Computed values

| Compound | Symmetry | Case | Theory | Result | observed |
|---|---|---|---|---|---|
| Y5P4 | I4/m | - | r2SCAN meta-GGA | magnetic moment 0.00 μB per atom | - |
| MgSn3O4 | I4mm | two-dimensional crystal, 1L | PBEsol+D3 | cleavage energy E_cl 0.66 J/m^2 | - |
| LiRuGe | Cmcm | - | r2SCAN meta-GGA | crystallographic density D_x 6.95 g cm⁻³; cohesive energy (E_coh) 4.22 eV per atom; DOS at E_F 0.319 per eV per atom | - |
| RbMo2Br7 | C2 | - | r2SCAN+rVV10 | crystallographic density D_x 4.69 g cm⁻³; cohesive energy (E_coh) 3.31 eV per atom | - |
| CdSnTeO6 | R3 | - | a calculation of effective masses (r2SCAN on HSE06's structure, without spin-orbit coupling) | direction-averaged hole mass 8.34 m₀; DOS effective mass of electrons m_de 0.31 m₀; effective electron mass m_n* in the direction of lowest mass 0.30 m₀; electron effective mass in the heaviest direction 0.34 m₀; vertical energy gap from the conduction band edge to the next band up 4.23 eV; density of states effective mass of holes m_dh 19.72 m₀ | - |
| CaAl2Ge2 | P-3m1 | - | r2SCAN meta-GGA | crystallographic density D_x 3.70 g cm⁻³; energy above the lowest-energy combination of other phases -119 meV atom⁻¹; cohesive energy (E_coh) 3.89 eV per atom; DOS at E_F 0.05 per eV per atom | - |
| CsCuBr4 | P21/c | - | r2SCAN+rVV10 | computed bandgap 0.54 eV | - |
| Cu2SiSe3 | Cc | - | HSE06 hybrid DFT | computed smallest valence-to-conduction band separation at the same k-point 1.51 eV; crystallographic density D_x 5.15 g cm⁻³; energy above the lowest-energy combination of other phases -20 meV atom⁻¹ | density 5.237 g/cm³ (β, monoclinic, X-ray density) |